Crystal & Space group & Case & Functional & Remark & Result \\
\hline
BaNi$_2$AsP & #107 & - & r2SCAN meta-GGA & - & energy above the convex hull 66 meV/atom; cohesive energy 4.33 eV/atom; DOS at E$_F$ 0.69 per eV per atom; band value of the electronic specific heat coefficient 8.15 mJ/(mol K²); crystallographic density D$_x$ 6.24 g/cm³ \\
Ba$_4$PtZn$_3$ & #25 & - & r2SCAN meta-GGA & - & energy above the convex hull 40 meV/atom; cohesive energy 2.65 eV/atom; DOS at E$_F$ 0.87 per eV per atom; band value of the electronic specific heat coefficient 16.32 mJ/(mol K²); crystallographic density D$_x$ 5.74 g/cm³; E$_{form}$ (SOC) -0.360 eV/atom \\
Ti$_2$CrCo & #123 & - & PBEsol+DMFT & - & electronic specific-heat coefficient γ 10.408 mJ/(mol K²) \\
LiGaGe-type LiZnSb & - & element: Li & r2SCAN, harmonic & - & r2SCAN ratio of the top to the bottom of the first phonon gap (1 if gapless) 1; E$_{ZPE}$ (r2SCAN) 28.1 meV/atom; r²SCAN-calculated S$_{vib}$ at 298 K 108.6 J/(mol K); average vibrational frequency of Li (r2SCAN) 205 1/cm; Li-sublattice mean force constant at the r2SCAN level 18 N/m; one-dimensional root-mean-square displacement of lithium at 0 K from r2SCAN 0.1142 Å \\
Zr$_4$Co$_3$Ga$_{16}$ & #123 & - & r2SCAN meta-GGA & - & energy above the convex hull 36 meV/atom; cohesive energy 3.99 eV/atom; DOS at E$_F$ 0.34 per eV per atom; band value of the electronic specific heat coefficient 18.6 mJ/(mol K²); crystallographic density D$_x$ 7.53 g/cm³ \\
Ta$_2$MnPd$_9$ & #123 & - & r2SCAN meta-GGA & - & energy above the convex hull 21 meV/atom; cohesive energy 5.13 eV/atom; DOS at E$_F$ 0.21 per eV per atom; band value of the electronic specific heat coefficient 6.0 mJ/(mol K²); crystallographic density D$_x$ 12.56 g/cm³; E$_{form}$ (SOC) -0.463 eV/atom \\
Nb$_2$CSTe & #156 & - & PBEsol+DMFT & - & electronic specific-heat coefficient γ 2.860 mJ/(mol K²) \\
La4RuAu3 & P4/mmm & - & r2SCAN meta-GGA & - & energy above the convex hull 85 meV/atom; cohesive energy 4.70 eV/atom; DOS at E$_F$ 0.75 per eV per atom; band value of the electronic specific heat coefficient 14.24 mJ/(mol K²); crystallographic density D$_x$ 10.08 g/cm³; E$_{form}$ (SOC) -0.673 eV/atom \\
Ir$_2$Ta$_9$S$_6$ & #189 & - & r2SCAN meta-GGA & - & energy above the convex hull 77 meV/atom; cohesive energy 6.96 eV/atom; DOS at E$_F$ 0.35 per eV per atom; band value of the electronic specific heat coefficient 13.9 mJ/(mol K²); crystallographic density D$_x$ 11.47 g/cm³; E$_{form}$ (SOC) -0.873 eV/atom \\
TiWS$_2$Te$_2$ & #187 & -2% uniaxial strain along [11-20] & PBEsol+DMFT & - & electronic specific-heat coefficient γ 5.760 mJ/(mol K²) \\
amorphous Fe$_{65}$B$_{22}$P$_{13}$ & - & - & r2SCAN meta-GGA & a learned potential made the glass & phonon entropy S$_{ph}$ (T = 300 K) 2.81 k_B per atom; ZPE 52.9 meV/atom \\
amorphous Hf77Ta17Al6 oxide & - & - & r2SCAN+rVV10 & a learned potential made the glass & phonon entropy S$_{ph}$ (T = 300 K) 2.39 k_B per atom; ZPE 69.8 meV/atom \\
Y$_{11}$Mg$_9$Cu$_4$ & #65 & - & r2SCAN meta-GGA & - & energy above the convex hull 6 meV/atom; cohesive energy 3.34 eV/atom; DOS at E$_F$ 0.83 per eV per atom; band value of the electronic specific heat coefficient 47.0 mJ/(mol K²); crystallographic density D$_x$ 3.99 g/cm³ \\
Sc$_2$ZrCu$_9$ & #166 & - & r2SCAN meta-GGA & - & energy above the convex hull 50 meV/atom; cohesive energy 4.23 eV/atom; DOS at E$_F$ 0.79 per eV per atom; band value of the electronic specific heat coefficient 22.3 mJ/(mol K²); crystallographic density D$_x$ 7.38 g/cm³ \\
Sc$_2$HgTl & #225 & - & r2SCAN meta-GGA & - & energy above the convex hull 2 meV/atom; cohesive energy 3.07 eV/atom; DOS at E$_F$ 0.53 per eV per atom; band value of the electronic specific heat coefficient 4.96 mJ/(mol K²); crystallographic density D$_x$ 9.27 g/cm³; E$_{form}$ (SOC) -0.482 eV/atom \\
TiCo & #221 & - & PBEsol+DMFT & - & electronic specific-heat coefficient γ 9.496 mJ/(mol K²) \\
Ta$_3$NbW$_2$Ag$_2$ & #25 & at 3 GPa & PBEsol+DMFT & - & electronic specific-heat coefficient γ 19.040 mJ/(mol K²) \\
Ca$_3$MgGa$_2$ & #123 & - & r2SCAN meta-GGA & - & energy above the convex hull 53 meV/atom; cohesive energy 2.63 eV/atom; DOS at E$_F$ 0.53 per eV per atom; band value of the electronic specific heat coefficient 7.56 mJ/(mol K²); crystallographic density D$_x$ 2.97 g/cm³ \\
Y$_2$WN$_4$ & #62 & - & a learned potential, quasi-harmonic to first order, at constant pressure, without any electrons' part, on a structure that the potential relaxed and DFT didn't & - & constant-pressure heat capacity at 300 K from a machine-learning potential 131.6 J/(mol K) \\
MnIrZn$_2$ & #225 & - & r2SCAN meta-GGA & - & energy above the convex hull 0.0 meV/atom; cohesive energy 3.64 eV/atom; DOS at E$_F$ 0.25 per eV per atom; band value of the electronic specific heat coefficient 2.40 mJ/(mol K²); crystallographic density D$_x$ 11.45 g/cm³; E$_{form}$ (SOC) -0.308 eV/atom \\
SrRh$_2$B$_2$ & #70 & - & r2SCAN meta-GGA & - & energy above the convex hull 0.0 meV/atom; cohesive energy 5.66 eV/atom; DOS at E$_F$ 0.18 per eV per atom; band value of the electronic specific heat coefficient 2.10 mJ/(mol K²); crystallographic density D$_x$ 6.94 g/cm³ \\
ordered Mg$_{0.2}$Zn$_{0.8}$Rh & #123 & - & r2SCAN meta-GGA & - & energy above the convex hull 5 meV/atom; cohesive energy 3.92 eV/atom; DOS at E$_F$ 0.49 per eV per atom; band value of the electronic specific heat coefficient 2.32 mJ/(mol K²); crystallographic density D$_x$ 9.79 g/cm³ \\
WAu2Ni2 & C2/m & - & PBEsol+DMFT & - & electronic specific-heat coefficient γ 4.345 mJ/(mol K²) \\
Zr12Zn3In & P4/mmm & - & r2SCAN meta-GGA & - & energy above the convex hull 28 meV/atom; cohesive energy 4.86 eV/atom; DOS at E$_F$ 0.81 per eV per atom; band value of the electronic specific heat coefficient 30.6 mJ/(mol K²); crystallographic density D$_x$ 6.97 g/cm³ \\